Computed values

Calculations on orthorhombic Ca2ZnAl2 (Immm, no. 71) with DFT-r2SCAN yield a minimum zinc–aluminum bond distance d_min of 2.60 Å and a minimum calcium–aluminum bond distance d_min of 3.23 Å.
Calculations on monoclinic RbTlTcBr6 (C2/c, no. 15) with r2SCAN+rVV10 yield a minimum technetium–bromine bond distance d_min of 2.52 Å, a minimum thallium–bromine bond distance d_min of 3.25 Å and a minimum rubidium–bromine bond distance d_min of 3.35 Å.
With DFT-r2SCAN, we obtain for monoclinic NaAgPuS3 (P21/m, no. 11) a minimum silver–sulfur bond distance d_min of 2.48 Å, a minimum plutonium–sulfur bond distance d_min of 2.62 Å and a minimum sodium–sulfur bond distance d_min of 2.81 Å.
Calculations on TaCoRh2 (P4/mmm) with DFT-r2SCAN yield a minimum cobalt–rhodium bond distance d_min of 2.68 Å and a minimum tantalum–rhodium bond distance d_min of 2.68 Å.
Calculations on trigonal ScHf3Sn2C2 (P3m1, no. 156) with DFT-r2SCAN yield a minimum hafnium–carbon bond distance d_min of 2.26 Å, a minimum scandium–carbon bond distance d_min of 2.30 Å and a minimum hafnium–tin bond distance d_min of 3.07 Å.
With DFT-r2SCAN, we obtain for monoclinic PtGeSe (P21/c, no. 14) a minimum platinum–germanium bond distance d_min of 2.45 Å and a minimum germanium–selenium bond distance d_min of 2.48 Å.
Calculations on NbRhIn (P63/mmc) with DFT-r2SCAN yield a minimum rhodium–indium bond distance d_min of 2.69 Å and a d_NN(Nb–Nb) of 2.71 Å.
Calculations on hexagonal Sr2NiAuP2 (P-6m2, no. 187) with DFT-r2SCAN yield a minimum gold–phosphorus bond distance d_min of 2.38 Å, a minimum nickel–phosphorus bond distance d_min of 2.38 Å and a minimum strontium–nickel bond distance d_min of 3.16 Å.
Calculations on Zn2NpO2(PO4)2 (C2/m) with r2SCAN+U yield a minimum phosphorus–oxygen bond distance d_min of 1.53 Å, a minimum neptunium–oxygen bond distance d_min of 1.84 Å and a minimum zinc–oxygen bond distance d_min of 2.03 Å.
With DFT-r2SCAN, we obtain for InMo6S8 (R-3) a minimum molybdenum–sulfur bond distance d_min of 2.40 Å and a minimum indium–sulfur bond distance d_min of 2.53 Å.
Calculations on tetragonal Nb2RuB2 (P4/mnc, no. 128) with DFT-r2SCAN yield a d_NN(B–B) of 1.87 Å, a minimum ruthenium–boron bond distance d_min of 2.39 Å and a minimum niobium–boron bond distance d_min of 2.41 Å.
With DFT-r2SCAN, we obtain for rhombohedral NbPd5 (R32, no. 155) a d_NN(Pd–Pd) of 2.76 Å and a minimum niobium–palladium bond distance d_min of 2.77 Å.
With DFT-r2SCAN, we obtain for tetragonal CrRh5Ir2 (I4/mmm, no. 139) a minimum chromium–rhodium bond distance d_min of 2.68 Å and a minimum rhodium–iridium bond distance d_min of 2.68 Å.
Calculations on monoclinic Ag2ZnGa3 (C2/m, no. 12) with DFT-r2SCAN yield a minimum zinc–gallium bond distance d_min of 2.72 Å and a minimum silver–gallium bond distance d_min of 2.74 Å.
Calculations on hexagonal Y3PdPt2Sn3 (P-62m, no. 189) with DFT-r2SCAN yield a minimum palladium–tin bond distance d_min of 2.78 Å, a minimum platinum–tin bond distance d_min of 2.82 Å and a minimum yttrium–platinum bond distance d_min of 3.03 Å.
With DFT-r2SCAN, we obtain for CaAgInF6 (P42nm) a minimum indium–fluorine bond distance d_min of 2.08 Å, a minimum calcium–fluorine bond distance d_min of 2.24 Å and a minimum silver–fluorine bond distance d_min of 2.37 Å.